Computed values

| Compound | Space group | lab value | Functional | Lowest zone-center optical phonon frequency (negative if imaginary) [1/cm] | Average linear CTE at 300 K [10⁻⁶/K] | Mode-averaged Grüneisen parameter at T = 300 K | Cp at 300 K [J/(mol K)] | Standard entropy at 298.15 K [J/(mol K)] |
|---|---|---|---|---|---|---|---|---|
| ZrFe₂Si₂ | I4/mmm, No. 139 | - | PBEsol | 161.7 | 6.895 | 1.537 | 108.85 | 117.35 |
| C40 VSi₂ | P6₂22, No. 180 | linear thermal expansion coefficient = 11.2 10⁻⁶/K (298 K), heat capacity = 15.379 cal/(mol K) (298 K), standard entropy = 59 J/(mol K) (hexagonal, 298 K) | PBEsol | 156.5 | 7.659 | 1.530 | 63.90 | 55.83 |